Calculated properties

MACE-MPA-0 (machine-learned potential) predicts that Ta2YLuO8 (space group C2, no. 5) has a volume of the conventional unit cell of 295.8 Å³, a number of atoms in the cell of 24 and a volume per atom of 12.32 Å³.
DFT (LDA) predicts that sodium monoxide (space group Pn-3m, no. 224) has a volume of the conventional unit cell of 118.9 Å³, a number of formula units Z of 2 and a volume per atom of 19.82 Å³.
DFT-r2SCAN gives Sr4Mg2Bi3P (space group Cm) a volume of the conventional unit cell of 675.6 Å³ and a number of atoms in the cell of 20.
DFT-PBEsol predicts that cadmium metastannate (space group R32, no. 155) has a volume of the conventional unit cell (hexagonal axes) of 388.9 Å³, a number of atoms in the cell of 30 and a volume per atom of 12.96 Å³.
r2SCAN+D4 predicts that DySI (space group Pmmn, no. 59) has a volume of the conventional unit cell (6 atoms) of 207.3 Å³ and a volume per atom of 34.55 Å³.
HISS gives AlB2-type yttrium diboride a volume of the conventional unit cell (Z = 1) of 35.89 Å³.
DFT-r2SCAN gives HgMgS2 (space group R-3m, no. 166) a volume of the conventional unit cell (hexagonal axes, 12 atoms) of 289.6 Å³.
DFT-PBEsol gives beryllium telluride (space group F-43m, no. 216) a volume of the conventional unit cell (8 atoms) of 176.3 Å³.
vdW-DF-cx predicts that Al (space group Fm-3m) has a volume of the conventional unit cell (4 atoms) of 65.62 Å³.
r2SCAN+rVV10 gives ZnCuKS2 (space group I-4m2, no. 119) a volume of the conventional unit cell of 195.0 Å³ and a number of atoms in the cell of 10.
GFN1-xTB (tight binding) gives Ga5AlP6 (space group P3m1) a volume of the conventional unit cell (Z = 1) of 268.2 Å³ and a volume per atom of 22.35 Å³.
PET-OMAD-S (machine-learned potential) gives Ta2Zr3C5 (space group R-3m, no. 166) a volume of the conventional unit cell (hexagonal axes) of 357.0 Å³ and a number of formula units Z of 3.
DFT-PBEsol gives NiAs-type ScTe (space group P63/mmc) a volume of the conventional unit cell of 98.15 Å³ and a number of atoms in the cell of 4.
MEAM (force field) gives CuCo5 (space group P-6m2, no. 187) a volume of the conventional unit cell (Z = 1) of 67.33 Å³ and a volume per atom of 11.22 Å³.
HSEsol gives BaSr5Zn6C12N24 (space group C222, no. 21) a volume of the conventional unit cell of 1218 Å³ and a number of formula units Z of 2.
DFT-r2SCAN predicts that Lu3C2Bi (space group P63/mmc) has a volume of the conventional unit cell (12 atoms) of 231.7 Å³.
DFT-r2SCAN predicts that Mo2WIn3O12 (space group C2/m) has a volume of the conventional unit cell (Z = 2) of 436.1 Å³.
DFT-r2SCAN gives TlLu2C (space group P63/mmc, no. 194) a volume of the conventional unit cell (Z = 2) of 167.9 Å³.
PET-OMAD-S (machine-learned potential) predicts that InSc2Y3N6 (space group P3m1, no. 156) has a volume of the conventional unit cell of 155.2 Å³ and a number of formula units Z of 1.
DFT-r2SCAN predicts that AlSb3O3F6 (space group R-3, no. 148) has a volume of the conventional unit cell (hexagonal axes, Z = 6) of 1158 Å³.
r2SCAN+SOC predicts that GaSi5 (space group P-6m2, no. 187) has a volume of the conventional unit cell (Z = 1) of 86.93 Å³.
DFT-PBE predicts that PtGd (space group Fm-3m, no. 225) has a volume of the conventional unit cell (8 atoms) of 197.0 Å³.
PET-OMAD-S+D3(BJ) (machine-learned potential) predicts that GaTlGe2Te2 (space group R3m, no. 160) has a volume of the conventional unit cell (hexagonal axes, 18 atoms) of 498.3 Å³.
r2SCANh gives trinickel disulphide (space group R32, no. 155) a volume of the conventional unit cell (hexagonal axes) of 194.8 Å³ and a number of atoms in the cell of 15.